scandium telluride Sc2Te3 [P21/m, No. 11]
functional: r2SCAN+rVV10
modulus of rigidity (G): 23.2 GPa
E-modulus: 57.9 GPa
Poisson's ratio (μ): 0.25
density: 5.24 g/cm³
modulus of hydrostatic compression: 38.1 GPa
universal elastic anisotropy (A_U): 0.35
observed: Sc2Te3 (phase not stated): density = 5.29 g/cm³

lanthanum tantalum oxide LaTaO4 [I41/a, No. 88], biaxial ε_∥ = +3.6%, (001) plane
functional: DFT-PBEsol
lowest optical phonon frequency at Γ (imaginary shown as negative): 78.59 1/cm

TiCaSiO5 [C2/c, No. 15]
functional: DFT-r2SCAN
electron–LO-phonon coupling constant α_e: 4.67
E_b (electron polaron): 375 meV
α_h: 5.60
mean LO phonon frequency ω_LO: 76 meV

potassium magnesium arsenide KMgAs [P4/nmm, No. 129]
functional: r2SCAN and r2SCAN+rVV10
high-frequency dielectric constant: 5.85
ionic dielectric constant: 4.48
index of refraction: 2.42
birefringence: 0.263
optical reflectivity at photon energies below E_g: 0.172
electronic polarizability: 11.7 Å³ per formula unit

SrNi2(AsO4)2 [R-3]
functional: r2SCAN+U
calculated energy band gap: 3.71 eV

MoCo3 intermetallic [Pm-3m, No. 221]
functional: WC
N(E) within ~0.2 eV of E_F: 0.916 states/eV per atom
Fermi velocity averaged over the Fermi surface: 2.323 10⁵ m/s
DOS spin polarization near E_F: -0.59 %
largest on-site spin moment: 0.155 μB

K2RbFrOCl2 [I4mm, No. 107]
functional: DFT-PBEsol
remark: doubtful
static dielectric constant κ: 12.3

manganese scandium titanium oxide MnSc2TiO6 [R3, No. 146]
functional: r2SCAN+U
conduction-band effective mass: 6.90 mₑ

Cu2Au7Al2 intermetallic [Immm, No. 71]
functional: DFT-r2SCAN
Cu 3d PDOS at E_F (states/eV/Cu atom): 0.093
Au 5d PDOS at E_F (states/eV/Au atom): 0.074
Al 3p PDOS at E_F (states/eV/Al atom): 0.40

lithium yttrium nickel germanide LiYNiGe [F-43m, No. 216]
functional: r2SCAN+SOC
electronic band gap at the r2SCAN+SOC level: 0.69 eV

SrCu2Sn2 intermetallic [I4/mmm, No. 139]
functional: DFT-r2SCAN
mean ε2 over 800–2500 nm (interband only, no Drude term): 12

Sc3Cu intermetallic [Immm, No. 71]
functional: DFT-r2SCAN
occupation n_3d per Sc atom: 1.9
barycentre of the filled part of the Sc 3d band referenced to the Fermi energy: -1.12 eV
occupation n_3d per Cu atom: 9.7
barycentre of the filled part of the Cu 3d band referenced to the Fermi energy: -3.38 eV

cobalt platinum telluride Co2PtTe4 [Fd-3m, No. 227]
functional: DFT-r2SCAN
imaginary part of the interband dielectric function at 0.5 eV: 42
imaginary part of the interband dielectric function at 0.75 eV: 38
imaginary part of the interband dielectric function at 1 eV: 22
imaginary part of the interband dielectric function at 1.25 eV: 20
imaginary part of the interband dielectric function at 1.5 eV: 18
imaginary part of the interband dielectric function at 2 eV: 19

rubidium manganese chromium selenide RbMnCrSe3 [P21/m, No. 11]
functional: r2SCAN+rVV10
VB1–VB2 splitting in the spin channel of the VBM: 0.13 eV

Mo6OsGe [Pm-3]
functional: DFT-r2SCAN
logarithmic average phonon frequency ω_log in r2SCAN: 16.1 meV
intrinsic London penetration depth: 76 nm
coherence length ξ of the defect-free superconductor calculated with the r2SCAN functional: 13 nm
r2SCAN superconducting gap anisotropy on the Fermi surface: 22 %
r2SCAN-calculated λ × mean-squared phonon energy: 370 meV²

LaCO [C2/m, No. 12], n-type conduction
functional: r2SCAN+SOC
Seebeck coefficient (1e+18 cm⁻³ doping, 600 K): -727 μV K⁻¹
Seebeck coefficient (1e+19 cm⁻³ doping, 600 K): -529 μV K⁻¹
Seebeck coefficient (1e+20 cm⁻³ doping, 600 K): -331 μV K⁻¹
Seebeck coefficient (1e+21 cm⁻³ doping, 600 K): -142 μV K⁻¹

As2SeS2 [P21/c], F on Se's site
functional: r2SCAN+rVV10 with HSE06 band edges
zero-phonon transition energy for hole capture by the q = 0 defect: 1.02 eV
relaxation energy E_rel (hole capture, initial charge 0): 0.70 eV
average phonon energy for hole capture in charge state 0: 14 meV
lower-bound Huang-Rhys factor for capture of a hole by the defect with charge 0: 49.6
classical hole capture barrier (q = 0): 0.04 eV

silver aluminum selenide (110) (I-42d)/silver indium sulfide (110) (I-42d), lattice match 2
functional: r2SCAN+rVV10
W_sep: 1.15 J m-2
shortest cross-interface distance d_min: 2.26 Å
potential step due to the interface dipole: 0.03 eV

cesium gold mercury telluride CsAuHgTe2 [Cmme, No. 67]
functional: LDA+U
cell volume per atom: 34.1 Å^3/atom

cobalt silicide Co3Si [P63/mmc, No. 194], biaxial ε_∥ = +1%, (10-10) plane
functional: DFT-r2SCAN
lowest optical phonon frequency at Γ (imaginary shown as negative): 45.89 1/cm

lanthanum cobalt copper germanide La2CoCu3Ge4 [P-4m2, No. 115]
functional: DFT-r2SCAN
occupation n_5d per La atom: 2.3
barycentre of the filled part of the La 5d band referenced to the Fermi energy: -2.69 eV
occupation n_4f per La atom: 0.2
barycentre of the filled part of the La 4f band referenced to the Fermi energy: -1.89 eV
occupation n_3d per Co atom: 7.7
barycentre of the filled part of the Co 3d band referenced to the Fermi energy: -2.46 eV

zirconium vanadium germanide ZrVGe [P4/nmm, No. 129]
functional: PET-OMat-S (machine-learned potential)
highest Γ-point phonon frequency of the simulation cell: 291.7 1/cm

PuAgRbSeS2 [P21/m, No. 11]
functional: DFT-HSE06
calculated smallest valence-to-conduction band separation at the same k-point: 0.58 eV

AgSr2LaSe4 [P2/m]
functional: DFT-r2SCAN
remark: without LO-TO splitting
ω_max(Γ): 175 1/cm